Simulation summary

formula & symmetry & functional & remark & result & expt. \\
\hline
TiK2Cl4 & C2/c, no. 15 & r2SCAN+U & - & density ρ 2.27 g/cm3; decomposition energy (negative if stable) 13 meV per atom & - \\
RhCuO2 & Pmna, no. 53 & r2SCAN+U & - & density ρ 7.14 g/cm3; decomposition energy (negative if stable) 209 meV per atom; density of states at the Fermi energy 0.43 per eV per atom & - \\
a-Ca7Ti3 & - & DFT-r2SCAN & a learned potential made the glass; the alloy has partly unmixed & density ρ 1.98 g/cm3 & - \\
melt-quenched amorphous Zr21.4Bi14.3O64.3 & - & r2SCAN+rVV10 & a learned potential made the glass & density ρ 6.85 g/cm3 & - \\
Ga10Ru3Yb2 & P4/mbm, no. 127 & DFT-r2SCAN & - & density ρ 9.05 g/cm3 & - \\
amorphous Si30Ge28Se37Te5 & - & r2SCAN+rVV10 & a learned potential made the glass & density ρ 4.079 g/cm3; modulus of elasticity 41.051 GPa; average coordination number Z 3.140; mean bond length 2.408 Å; energy of formation -0.101 eV atom⁻¹ & - \\
melt-quenched amorphous In26.5W6Zn4.9O62.6 & - & r2SCAN+rVV10 & a learned potential made the glass & density ρ 6.85 g/cm3 & - \\
RuBiY2O8 & Cmmm, no. 65 & DFT-r2SCAN & - & density ρ 6.25 g/cm3 & - \\
Mo8Sr8O23 & I4/mmm, no. 139 & DFT-r2SCAN & - & density ρ 6.08 g/cm3; decomposition energy (negative if stable) 44 meV per atom; cohesive energy of the solid 5.77 eV atom⁻¹; density of states at the Fermi energy 0.18 per eV per atom & - \\
NiAs-type ScTe & P63/mmc, no. 194 & DFT-PBEsol & - & density ρ 5.84 g/cm3; decomposition energy (negative if stable) -22 meV per atom; density of states at the Fermi energy 0.79 per eV per atom & density = 5.65 g/cm³ (hexagonal, 298 K) \\
Re25Ga4 & I-43m & DFT-r2SCAN & - & density ρ 18.83 g/cm3; decomposition energy (negative if stable) 73 meV per atom; cohesive energy of the solid 6.86 eV atom⁻¹; density of states at the Fermi energy 0.65 per eV per atom & - \\
ordered GaAs0.875Sb0.125 & I-42m, no. 121 & DFT-r2SCAN & - & density ρ 5.326 g/cm3; mean nearest-neighbour (NN) spacing 2.467 Å; lattice parameter a 5.729 Å; lattice constant c 22.88 Å; ⟨d⟩ from the Ga site to its 4 NNs 2.480 Å & - \\
SnIrGe & C2/m, no. 12 & DFT-r2SCAN & - & density ρ 11.27 g/cm3; cohesive energy of the solid 4.98 eV atom⁻¹; density of states at the Fermi energy 0.247 per eV per atom & - \\
amorphous Hf55Nb45 oxide & - & r2SCAN+rVV10 & a learned potential made the glass & density ρ 6.983 g/cm3; modulus of elasticity 119.143 GPa; ⟨CN_cation⟩ 6.194; mean bond length 2.056 Å; energy of formation -3.302 eV atom⁻¹ & - \\
Fe4CaGe6 & I-42m, no. 121 & DFT-r2SCAN & - & density ρ 6.70 g/cm3 & - \\
melt-quenched amorphous Ga35.7Mg5.3O58.9 & - & r2SCAN+rVV10 & a learned potential made the glass & density ρ 4.974 g/cm3; modulus of elasticity 106.300 GPa; ⟨CN_cation⟩ 4.520; mean bond length 1.903 Å; energy of formation -2.101 eV atom⁻¹ & - \\
Dy3SbO3 & C2/m, no. 12 & r2SCANh & - & density ρ 8.51 g/cm3; decomposition energy (negative if stable) 34 meV per atom & - \\
BaSe2Te & Cc & DFT-PBEsol & - & density ρ 4.995 g/cm3; mean nearest-neighbour (NN) spacing 2.767 Å; lattice parameter a 12.56 Å; b 5.877 Å; lattice constant c 7.854 Å; conventional-cell β 104.0 ° & - \\
RbK2Rh9In3Sn8 & P-6m2 & r2SCAN+rVV10 & - & density ρ 7.08 g/cm3; decomposition energy (negative if stable) 67 meV per atom; cohesive energy of the solid 4.35 eV atom⁻¹; density of states at the Fermi energy 0.76 per eV per atom & - \\
SnSc2Au2S4 & Pm, no. 6 & r2SCAN+rVV10 & - & density ρ 6.22 g/cm3; decomposition energy (negative if stable) 69 meV per atom; cohesive energy of the solid 4.81 eV atom⁻¹; density of states at the Fermi energy 0.08 per eV per atom & - \\
melt-quenched amorphous Hf25.5Lu5.6Al3.8O65.1 & - & r2SCAN+rVV10 & a learned potential made the glass & density ρ 8.88 g/cm3 & - \\
Al2RuMn2Ge & P4/mmm, no. 123 & DFT-r2SCAN & - & density ρ 6.79 g/cm3; decomposition energy (negative if stable) 100 meV per atom; cohesive energy of the solid 4.35 eV atom⁻¹; density of states at the Fermi energy 0.34 per eV per atom & - \\
ordered In1.5Al5.5O9 & R32, no. 155 & r2SCAN+rVV10 & - & density ρ 4.11 g/cm3; decomposition energy (negative if stable) 73 meV per atom; cohesive energy of the solid 6.11 eV atom⁻¹ & - \\
MoSiO4 & Cc & r2SCAN+U & - & density ρ 4.94 g/cm3; decomposition energy (negative if stable) 179 meV per atom & - \\